{"formula": "Ni2CoSn", "sg": "F-43m", "xc": "AM05", "remark": "another spin order may be lower", "net moment [μB per formula unit]": 0.98}
{"formula": "Ag5Sr", "sg": "P6/mmm", "xc": "r²SCAN+rVV10", "total spin moment [μB/formula unit]": 0.00}